First-principles data

Within PBEsol+DMFT, SrCuSe$_{2}$ in Cmcm (biaxially strained by -1.2% in the (001) plane) is found to have an electronic heat capacity coefficient γ of 1.152 mJ/(mol K²).
Ti$_{4}$CoAu in P4/mmm was studied in PBEsol+DMFT, where its electronic heat capacity coefficient γ equals 15.204 mJ/(mol K²).
Ni$_{2}$CuSe$_{6}$ in C2/m (+1% axial strain in the [010] direction) was studied in PBEsol+DMFT, where its electronic heat capacity coefficient γ equals 12.078 mJ/(mol K²).
BaSrRhGe in R3m was studied in PBEsol+DMFT, where its electronic heat capacity coefficient γ equals 14.280 mJ/(mol K²).
L12 Co$_{3}$Al was studied in PBEsol+DMFT, where its electronic heat capacity coefficient γ equals 53.00 mJ/(mol K²).
Within PBEsol+DMFT, TiCo2Ge in Fm-3m (+1% biaxial strain in the (110) plane) is found to have an electronic heat capacity coefficient γ of 26.280 mJ/(mol K²).
Within PBEsol+DMFT, MnP-type PdSi in Pnma is found to have an electronic heat capacity coefficient γ of 1.110 mJ/(mol K²).
Within PBEsol+DMFT, Al$_{5}$MoRh$_{4}$ in P4/mmm (using the Ti$_{5}$MoRh$_{4}$ cell parameters) is found to have an electronic heat capacity coefficient γ of 22.97 mJ/(mol K²).
Within PBEsol+DMFT, ordered Zr$_{0.5}$Ti$_{0.5}$Te$_{2}$ in P2/m (-2% axial strain in the [001] direction) is found to have an electronic heat capacity coefficient γ of 2.781 mJ/(mol K²).
Within PBEsol+DMFT, HfPtVS6 in P312 is found to have an electronic heat capacity coefficient γ of 56.430 mJ/(mol K²).
CoCu2 in Cmcm was studied in PBEsol+DMFT, where its electronic heat capacity coefficient γ equals 45.51 mJ/(mol K²).
Fe$_{6}$Al$_{2}$N in P4/mmm was studied in PBEsol+DMFT, where its electronic heat capacity coefficient γ equals 143.10 mJ/(mol K²).
V$_{2}$Sn$_{3}$S$_{10}$ in C2/m was studied in PBEsol+DMFT, where its electronic heat capacity coefficient γ equals 60.31 mJ/(mol K²).
Within PBEsol+DMFT, TiAgZn2 in Fm-3m is found to have an electronic heat capacity coefficient γ of 8.284 mJ/(mol K²).
Within PBEsol+DMFT, ZrVS$_{3}$Se in P3m1 is found to have an electronic heat capacity coefficient γ of 34.320 mJ/(mol K²).
MgNiSb in F-43m (on the lattice of InNiSb) was studied in PBEsol+DMFT, where its electronic heat capacity coefficient γ equals 4.983 mJ/(mol K²).
Within PBEsol+DMFT, Mo$_{2}$B (dimolybdenum boride) in P$\bar{3}$1m is found to have an electronic heat capacity coefficient γ of 3.684 mJ/(mol K²). In the lab, Mo2B (I4/mcm) shows a Sommerfeld coefficient of 8.52 mJ/(mol K²).
A slab model of the (11$\bar{2}$0) surface of PtPdNi$_{2}$ (thickness ≈ 8 Å, Zn substituted for the outermost Pd) was studied in PBEsol+DMFT, where its electronic heat capacity coefficient γ equals 46.72 mJ/(mol K²).
Within PBEsol+DMFT, Hf$_{2}$TiSe$_{6}$ in P$\bar{3}$m1 (using the Hf$_{2}$TiS$_{6}$ cell parameters) is found to have an electronic heat capacity coefficient γ of 2.034 mJ/(mol K²).
IrNi$_{4}$(110) surface in I4/m (slab thickness = 11.9 Å) was studied in PBEsol+DMFT, where its electronic heat capacity coefficient γ equals 36.095 mJ/(mol K²).
Within PBEsol+DMFT, WVO$_{4}$ in I4$_{1}$md is found to have an electronic heat capacity coefficient γ of 9.678 mJ/(mol K²).
La$_{2}$IrNi in R3m was studied in PBEsol+DMFT, where its electronic heat capacity coefficient γ equals 10.096 mJ/(mol K²).
Within PBEsol+DMFT, Pd$_{2}$Cu in I4/mmm (using the Au$_{2}$Cu cell parameters) is found to have an electronic heat capacity coefficient γ of 10.422 mJ/(mol K²).
Sr2CuS2O in Immm was studied in PBEsol+DMFT, where its electronic heat capacity coefficient γ equals 2.802 mJ/(mol K²).